At the DFT-LDA level, perovskite-type YRh3B in Pm-3m shows a unit cell volume of 70.09 Å³ and a number of atoms in the cell of 5.
According to RPBE, 1T-HfTe2 in P-3m1 (remark: it relaxed far from the starting structure) has a conventional cell volume of 128.6 Å³ and a number of atoms in the cell of 3.
According to r2SCAN meta-GGA, KHI2 in I4/mcm has a cell volume V (Z = 4) of 559.6 Å³.
According to DFT (PBE), In3AsSb2 in Imm2 has a unit cell volume of 404.9 Å³ and a number of atoms in the cell of 12.
At the r2SCAN meta-GGA level, BaZnP2 in I4/mmm shows a unit cell volume (Z = 4) of 364.3 Å³ and a volume per atom of 22.77 Å³.
At the PET-OMat-S (machine-learned potential) level, Ta3V2CN4 in P3m1 shows a cell volume V of 101.9 Å³, a number of formula units Z of 1 and a volume per atom of 10.19 Å³.
According to HSE06 hybrid DFT, Ta2V3Co in R-3m has a unit-cell volume (hexagonal axes, 18 atoms) of 254.4 Å³.
At the PET-OMAD-S (machine-learned potential) level, Na2LaTlI6 in R3 shows a volume of the unit cell (hexagonal axes) of 1240 Å³ and a number of atoms in the cell of 30.